formula	space group	system	theory	redness a*	yellowness b*	chroma C*	share of sunlight that a flat surface absorbs [%]	transmittance of daylight through a film 10 nm thick [%]	width of the hyperbolic range of photon energy [eV]
Na8PdBi7Sb2	Pm	wavelength: 633, thickness: 10	r²SCAN	1	3	3	33	61	1.71
HfTa10O25	P-4m2	wavelength: 633, thickness: 10	r²SCAN	29	7	30	67	94	0.96